{"formula": "Na2C2", "sg": "I41/acd", "xc": "r2SCAN", "density [g/cm³]": 1.64, "energy above competing phases [meV/atom]": 114, "cohesive energy [eV/atom]": 4.23, "lab value": "density 1.6 g/cm³ (X-ray)"}
{"formula": "MnSrAsF", "sg": "P4/nmm, no. 129", "xc": "r2SCAN", "density [g/cm³]": 5.06, "energy above competing phases [meV/atom]": -55, "cohesive energy [eV/atom]": 4.42}
{"formula": "DyNi2B2", "sg": "I4/mmm", "xc": "r2SCAN", "density [g/cm³]": 8.63, "energy above competing phases [meV/atom]": 114, "states at Fermi level [per eV per atom]": 0.54}
{"formula": "RuSc2Lu", "sg": "I-42m, no. 121", "xc": "r2SCAN", "density [g/cm³]": 6.97, "energy above competing phases [meV/atom]": 27, "cohesive energy [eV/atom]": 5.02, "states at Fermi level [per eV per atom]": 0.79}
{"formula": "Os2GdSi2", "sg": "I4/mmm, no. 139", "xc": "PBE", "density [g/cm³]": 11.57, "cohesive energy [eV/atom]": 6.62, "states at Fermi level [per eV per atom]": 0.60}
{"formula": "Ge2VO6", "sg": "Pmn2_1, no. 31", "xc": "r²SCAN+U", "density [g/cm³]": 5.69, "energy above competing phases [meV/atom]": 7}
{"formula": "CuSi2P3", "sg": "Cc, no. 9", "case": "no spin", "xc": "r2SCAN", "density [g/cm³]": 3.30, "cohesive energy [eV/atom]": 4.17}
{"formula": "Th3GeC", "sg": "Pm-3m, no. 221", "xc": "r2SCAN", "density [g/cm³]": 10.37, "cohesive energy [eV/atom]": 6.19, "states at Fermi level [per eV per atom]": 0.806}
{"formula": "Ga3Ir2Y", "sg": "P6/mmm, no. 191", "xc": "r2SCAN", "density [g/cm³]": 10.93, "cohesive energy [eV/atom]": 5.17, "states at Fermi level [per eV per atom]": 0.59}
{"formula": "I", "sg": "Pnma, no. 62", "xc": "r²SCAN+rVV10", "density [g/cm³]": 5.12, "energy above competing phases [meV/atom]": -2, "cohesive energy [eV/atom]": 1.46, "lab value": "I (I2 molecular solid, Cmce): density 4.93 g/cm³ (298 K); I (orthorhombic, Cmce): cohesive energy 1.11 eV per atom"}
{"formula": "Al2IrNa", "sg": "Fm-3m, no. 225", "xc": "r2SCAN", "density [g/cm³]": 7.43, "cohesive energy [eV/atom]": 4.21, "states at Fermi level [per eV per atom]": 0.426}
{"formula": "LaPBr", "sg": "C2/m", "xc": "r²SCAN+rVV10", "density [g/cm³]": 4.75, "energy above competing phases [meV/atom]": 116, "cohesive energy [eV/atom]": 4.83}
{"formula": "ZnNa2Cl4", "sg": "I-42m, no. 121", "xc": "r²SCAN+rVV10", "density [g/cm³]": 2.10, "energy above competing phases [meV/atom]": 78, "cohesive energy [eV/atom]": 3.08}
{"formula": "Rh6LaSr4P6", "sg": "Im-3m, no. 229", "xc": "r2SCAN", "density [g/cm³]": 6.71, "energy above competing phases [meV/atom]": 207, "cohesive energy [eV/atom]": 4.75, "states at Fermi level [per eV per atom]": 0.29}
{"formula": "In2MgF4", "sg": "I4/mmm, no. 139", "xc": "r²SCAN+rVV10", "density [g/cm³]": 4.90, "cohesive energy [eV/atom]": 4.14}
{"formula": "Ba3Lu4O9", "sg": "R32", "xc": "PBE", "density [g/cm³]": 7.88, "energy above competing phases [meV/atom]": 9, "cohesive energy [eV/atom]": 6.32}
{"formula": "AlZnY", "sg": "P-3m1, no. 164", "xc": "r2SCAN", "density [g/cm³]": 4.83, "cohesive energy [eV/atom]": 3.55, "states at Fermi level [per eV per atom]": 0.411}
{"formula": "TlSbTe2", "sg": "R-3m", "xc": "r²SCAN+rVV10", "density [g/cm³]": 7.25, "energy above competing phases [meV/atom]": -24, "cohesive energy [eV/atom]": 2.78, "lab value": "density 7.26 g/cm³"}
{"formula": "MnBeO3", "sg": "Fddd, no. 70", "xc": "r²SCAN+U", "density [g/cm³]": 4.39, "energy above competing phases [meV/atom]": 67}
{"formula": "RbKCrO4", "sg": "P3m1", "xc": "r2SCAN", "density [g/cm³]": 3.13, "energy above competing phases [meV/atom]": 20, "cohesive energy [eV/atom]": 4.48}
{"formula": "beta-UCdO4", "xc": "r²SCAN+D4", "density [g/cm³]": 8.11, "energy above competing phases [meV/atom]": -62}
{"formula": "SnTl2Te2", "sg": "P1, no. 1", "xc": "r²SCAN+rVV10", "density [g/cm³]": 7.77, "energy above competing phases [meV/atom]": 30, "cohesive energy [eV/atom]": 2.93}
{"formula": "ZrHfZnN3", "sg": "R3m, no. 160", "xc": "r2SCAN", "density [g/cm³]": 8.64, "energy above competing phases [meV/atom]": 98, "cohesive energy [eV/atom]": 6.01, "states at Fermi level [per eV per atom]": 0.14}
{"formula": "KSi2N3", "sg": "Cmc2_1, no. 36", "xc": "r2SCAN", "density [g/cm³]": 3.40, "cohesive energy [eV/atom]": 5.21}
{"formula": "VO2", "sg": "Pca21", "xc": "PBE+U", "density [g/cm³]": 4.56, "lab value": "VO2 (monoclinic, P21/c): density 4.65 g/cm³ (X-ray density)"}
{"formula": "S2O2Cl6", "sg": "P-1, no. 2", "xc": "r²SCAN+rVV10", "density [g/cm³]": 2.04, "energy above competing phases [meV/atom]": 15, "cohesive energy [eV/atom]": 2.56}
{"formula": "CrNa2Cl4", "sg": "P2_1/c, no. 14", "xc": "r²SCAN+U+rVV10", "density [g/cm³]": 2.59, "energy above competing phases [meV/atom]": 4}
{"formula": "CaY2Te4", "sg": "Fd-3m", "xc": "r2SCAN", "density [g/cm³]": 4.50, "energy above competing phases [meV/atom]": 75, "cohesive energy [eV/atom]": 4.46}
{"formula": "NbTi3C4", "sg": "I4/mmm, no. 139", "xc": "r2SCAN", "density [g/cm³]": 5.66, "energy above competing phases [meV/atom]": -1, "cohesive energy [eV/atom]": 7.29, "states at Fermi level [per eV per atom]": 0.23}
{"formula": "SnGeTe2", "sg": "Pm, no. 6", "xc": "r²SCAN+rVV10", "density [g/cm³]": 6.15, "cohesive energy [eV/atom]": 3.28}
{"formula": "Pb2InBr5", "sg": "I4/mcm", "xc": "r²SCAN+rVV10", "density [g/cm³]": 6.31, "energy above competing phases [meV/atom]": 7, "cohesive energy [eV/atom]": 3.01}
{"formula": "ReMgO4", "sg": "P2/c, no. 13", "xc": "r2SCAN", "density [g/cm³]": 6.98, "energy above competing phases [meV/atom]": 42, "cohesive energy [eV/atom]": 5.58, "states at Fermi level [per eV per atom]": 0.34}